{"formula": "HfCa2O4", "sg": "Pbam, orthorhombic", "case": "(111) surface plane", "xc": "DFT (r2SCAN)", "r2SCAN molecular adsorption energy of H2 [eV]": -0.15}
{"formula": "SrCoGe3", "sg": "I4mm", "case": "(100) surface", "xc": "DFT (r2SCAN)", "r2SCAN molecular adsorption energy of H2 [eV]": -0.57}